Ba8Pd3Cu (space group R-3m) by r2SCAN+rVV10 -> total spin moment 0.81 μB per formula unit
Sc2Mo3O12 (space group No. 167) by r2SCAN -> total spin moment 0.00 μB per formula unit
Ti4CoIrAl4 (space group No. 2) by optB86b-vdW (remark: another spin order may be lower) -> total spin moment 0.72 μB per formula unit
Lu3Pd5 (space group No. 63) by r2SCAN+rVV10 -> total spin moment 0.00 μB per formula unit
Ca2MnBiO6 (space group No. 12) by PBEsol (remark: not the ground state) -> total spin moment 2.68 μB per formula unit
Ni2WO5 (space group P-1) by r2SCAN+U (remark: the magnetic order is undecided) -> total spin moment 2.0 μB per formula unit
FeNiSn (space group No. 194) by r2SCAN -> total spin moment 0.00 μB per formula unit
Si6C8N3F15 (space group No. 143) by PBEsol -> total spin moment 0.00 μB per formula unit
YAg3O4 (space group Pm-3n) by r2SCAN -> total spin moment 0.00 μB per formula unit
TiNbCrN3 (space group No. 156) by r2SCAN (remark: another spin order may be lower) -> total spin moment 2.38 μB per formula unit
Heusler Cu2MnIn by PBEsol -> total spin moment 3.67 μB per formula unit
RbLi3TiS4 (space group P21/m) by HSEsol -> total spin moment 0.00 μB per formula unit
FeO2 (space group No. 70) by r2SCAN+U -> total spin moment 0.00 μB per formula unit
VTaFe4 (space group No. 216) by PBEsol (remark: doubtful: two programs disagree under PBEsol) -> total spin moment 3.01 μB per formula unit
CaMnGe3 (space group No. 194) by r2SCAN -> total spin moment 2.5 μB per formula unit
WRe3Se3Te5 (space group P3m1) by vdW-DF-C09 -> total spin moment 0.15 μB per formula unit
MgZn3Fe8O16 (space group No. 115) by r2SCAN -> total spin moment 0.00 μB per formula unit
CoV2O5 (space group Cc) by r2SCAN (remark: another spin order may be lower) -> total spin moment 5.00 μB per formula unit
BaFe2TiO6 (space group R-3m) by r2SCAN+U -> total spin moment 0.00 μB per formula unit
Co2NiIn3 (space group No. 164) by TPSS (remark: another spin order may be lower) -> total spin moment 1.88 μB per formula unit
Na3HoI6 (space group No. 5) by r2SCAN+rVV10 (remark: 4f moments left out) -> total spin moment 0.00 μB per formula unit
TlAgSe (space group No. 11) by optB86b-vdW -> total spin moment 0.00 μB per formula unit
Sr6SnO8 (space group No. 225) by r2SCANh -> total spin moment 0.00 μB per formula unit
NaCl (space group No. 194) by r2SCAN -> total spin moment 0.00 μB per formula unit
SbAsF6 (space group No. 160) by r2SCAN+D4 -> total spin moment 0.00 μB per formula unit
CuGaGeSiP4 (space group No. 82) by HSE06 -> total spin moment 0.00 μB per formula unit
Cr3Au5 (space group No. 65) by PBEsol (remark: not the ground state) -> total spin moment 12.08 μB per formula unit
cubic Li3Sb by HSEsol -> total spin moment 0.00 μB per formula unit
BaMnP (space group No. 129) by PBEsol (remark: other calculations of this phase find no net moment) -> total spin moment 1.49 μB per formula unit
RbFeW2O8 (space group P-3m1) by r2SCAN -> total spin moment 0.00 μB per formula unit
NbZrCrN3 (space group I4mm) by PBE -> total spin moment 0.00 μB per formula unit
Cs7Sc4VS12 (space group No. 156) by HSE06 -> total spin moment 0.00 μB per formula unit